1. VFeCoNi (Pmmm): r²SCAN ε1 at 633 nm 3.1, imaginary dielectric function ε2(633 nm) 49
2. Ag7In2Ga2 (C2/m): r²SCAN number of electrons in occupied 4s states per Ga atom 1.4, mean energy of the filled gallium 4s states measured from the Fermi level -6.27 eV, number of electrons in occupied 4p states per Ga atom 2.4, mean energy of the filled gallium 4p states measured from the Fermi level -3.34 eV
3. Cs3Ca2MgCl9 (P-3m1): r2SCAN+rVV10 Mg quadrupolar coupling constant CQ (absolute value) 0.188 MHz, position of the highest-frequency peak in the magnesium NQR spectrum 0.056 MHz
4. TaPt6Sn (P4/mmm): PBEsol (remark: without LO-TO splitting) highest Γ-point phonon frequency 177 1/cm